Calculated properties

Task: estimate the r²SCAN+U+rVV10 result for TlMnCl₃ (Pnma).
Answer: magnetic moment 0.00 μB per formula unit

Task: estimate the LDA+U result for MgVF₆ (Fm3̄m) (remark: another spin order may be lower).
Answer: magnetic moment per formula unit 1.00 μB

Task: estimate the TASK result for MgNiO₂ (Pmmm).
Answer: magnetic moment per formula unit 0.00 μB

Task: estimate the r2SCAN result for KCu₂AsS₃ (P1̄).
Answer: net magnetic moment 0.00 μB/formula unit